First-principles data

- RbIrS<sub>2</sub> (rubidium iridium sulfide) (space group R3m): r2SCAN meta-GGA unit cell volume (hexagonal axes, 12 atoms) 254.8 Å³
- orthorhombic GaScMgSe₄ (space group P222, no. 16): HSE06 hybrid DFT unit cell volume (7 atoms) 193.4 Å³
- TlLu<sub>4</sub>N<sub>3</sub> (thallium lutetium nitride) (space group P6<sub>3</sub>/mmc): r2SCAN meta-GGA unit cell volume (Z = 2) 259.7 Å³, volume per atom 16.23 Å³
- C<sub>16</sub>H<sub>10</sub>BrN<sub>4</sub>O<sub>3</sub>Re (space group P-1): r²SCAN+rVV10 unit cell volume 807.1 Å³, number of atoms in the cell 70
- intermetallic PdCuAl<sub>2</sub> (space group Fm-3m): SevenNet-0 (machine-learned potential) unit cell volume (16 atoms) 223.6 Å³, volume per atom 13.97 Å³
- GaInNAs (space group Pmm2): DFT (PBEsol) unit cell volume (4 atoms) 74.17 Å³
- rubidium germanium chloride (space group R-3): HSE06 hybrid DFT (remark: doubtful: two programs disagree under PBEsol) unit cell volume (hexagonal axes) 1178 Å³, number of formula units Z 6, volume per atom 39.28 Å³
- VAlTi<sub>8</sub>C<sub>3</sub>N<sub>3</sub> (space group P3m1): DFT (PBE) unit cell volume (16 atoms) 185.8 Å³
- silver dichromate (space group P-1): r²SCAN+U unit cell volume (22 atoms) 302.3 Å³
- Ni5Be3Bi2 (space group P4/nmm): r²SCAN+rVV10 unit cell volume 274.0 Å³, number of atoms in the cell 20, volume per atom 13.70 Å³
- MoTeO<sub>6</sub> (space group Pmn2<sub>1</sub>): rev-vdW-DF2 unit cell volume 195.1 Å³, number of formula units Z 2, volume per atom 12.19 Å³
- intermetallic Y<sub>3</sub>MgAl (space group Cmcm): DFT (PBEsol) unit cell volume 518.6 Å³, number of atoms in the cell 20
- A15 Zr3Au (space group Pm-3n): PET-OMAD-S (machine-learned potential) unit cell volume (Z = 2) 161.5 Å³, volume per atom 20.18 Å³
- ordered Sn<sub>0.25</sub>Ge<sub>0.125</sub>Si<sub>0.625</sub> (space group P3m1): PET-OMat-S (machine-learned potential) unit cell volume (8 atoms) 195.4 Å³
- tetragonal GaNaTe₂ (space group P4̄m2, no. 115): PET-MAD-S 1.6 (machine-learned potential) unit cell volume (Z = 1) 136.5 Å³
- NbMoN2 (space group P-3m1): DFT (PBE) unit cell volume 41.88 Å³, number of formula units Z 1, volume per atom 10.47 Å³